DFT results

ilmenite-type LiTaO$_3$
functional: r2SCAN+U
net magnetic moment μ: 0.00 μ_B/atom